DFT-r2SCAN gives monoclinic strontium actinium protactinium nitride Sr₂AcPaN₄ [P2/m] an energy above hull of 55 meV/atom, a cohesive energy of 5.47 eV/atom, a density of 7.76 g/cm³ and a formation energy with spin-orbit coupling of -1.402 eV/atom.
r2SCAN shifted to the HSE06 gap gives LaVO4 [P21/c] an onset of direct absorption at 1 per μm of 5.25 eV, a calculated onset above band gap of 0.10 eV, an onset of direct absorption at 10 per μm of 5.43 eV, a direct absorption at 589 nm of 0.00 per μm and an efficiency of an ideal solar cell 0.5 μm thick by direct absorption of 0.0 %.
DFT-r2SCAN predicts that Y2Rh3Pt [R-3m] has a states at Fermi level with spin-orbit coupling of 0.63 per eV per atom and a cohesive energy with spin-orbit coupling of 5.73 eV/atom.
DFT-r2SCAN gives hexagonal strontium rhodium arsenide SrRh₆As₄ [P6̄m2] a formation energy of -0.68 eV per atom.
DFT-r2SCAN predicts that rhombohedral thorium neptunium sulfide ThNpS₂ [R3̄m] has a nearest neighbours (Np–S) of 2.81 Å and a nearest neighbours (Th–S) of 2.86 Å.
DFT-HSE06 predicts that CuGaSn [Fmmm] has a calculated band gap of 0.00 eV.
r2SCAN+rVV10 predicts that tetragonal lanthanum silver antimonide La₂AgSb [P4/mmm] has a field gradient Vzz (Sb) of -7.87 ×10²¹ V/m², a field gradient's asymmetry (Sb) of 0.00, a quadrupole coupling size (Sb) of 103 MHz and a highest NQR line (Sb) of 31.0 MHz.
DFT-HSE06 predicts that monoclinic potassium thulium zirconium selenide KTmZrSe₄ [P2/c] (remark: 4f levels left out) has a calculated band gap of 1.86 eV.